Simulation summary

| Crystal | Symmetry | Functional | Result |
|---|---|---|---|
| Ca2Ni7AlP3 | I-4m2 | r²SCAN | ⟨V_Bader⟩(Ca) 11.9 Å3; ⟨V_Bader⟩(Ni) 13.6 Å3; ⟨V_Bader⟩(Al) 6.0 Å3; ⟨V_Bader⟩(P) 17.6 Å3 |
| ordered Ag₂Se₀.₅S₀.₅ | P4mm | r²SCAN | ⟨V_Bader⟩(Ag) 22.3 Å3; ⟨V_Bader⟩(Se) 27.2 Å3; ⟨V_Bader⟩(S) 24.6 Å3 |
| BaPu2O4 | Fd-3m | r2SCAN+U | ⟨V_Bader⟩(Ba) 29.4 Å3; ⟨V_Bader⟩(Pu) 19.3 Å3; ⟨V_Bader⟩(O) 16.9 Å3 |
| Zr-Ni-Cu-Al compound ZrNiCuAl | P6₃mc | r²SCAN | ⟨V_Bader⟩(Zr) 13.9 Å3; ⟨V_Bader⟩(Ni) 19.1 Å3; ⟨V_Bader⟩(Cu) 17.4 Å3; ⟨V_Bader⟩(Al) 9.0 Å3 |